First-principles data

monoclinic Na2Ga2S2TeSe (space group Pm), at the lattice parameters of In2Ga2S2TeSe; r2SCAN; computed electronic band gap: 1.27 eV
quaternary Heusler CrFeCoAl; r2SCAN; αs (opaque sample): 42 %; luminous transmittance of a 10 nm thick film: 14 %; mean imaginary part of the interband dielectric function from 800 to 2500 nm: 35
Ba2SrZn9 (space group R-3m); r2SCAN; magnitude of CQ(Sr): 63.5 MHz; highest Sr NQR frequency: 10.6 MHz
triclinic CuNbO3F (space group P-1), Cu 2p3/2 core level; HSE06; BE relative to the VBM: 928.99 eV
cubic Cs2ZnSnCl6 (space group Fm-3m); r2SCAN+rVV10; E_hull: 28 meV atom⁻¹; crystal binding energy relative to isolated atoms: 3.23 eV atom⁻¹; crystallographic density Dx: 3.84 g/cm³; ΔHf (incl. SOC): -1.769 eV atom⁻¹
Sr2PdAlGa2 (space group P-6m2); HSE06; E_f: -0.55 eV atom⁻¹
BaCaAg2 (space group P4/mmm); r2SCAN (remark: metallic, and in good metals electrons carry most of the heat); B/G: 2.23; vl: 2.98 km s⁻¹; transverse elastic wave velocity vt: 1.58 km s⁻¹; Debye sound velocity vD: 1.76 km s⁻¹; T_Debye: 170 K; amorphous limit of the lattice thermal conductivity: 0.36 W/(m·K)
tetragonal Sr2Mg3AlSn4 (space group P-4m2); r2SCAN; DOS at the Fermi level (SOC included): 0.20 per eV per atom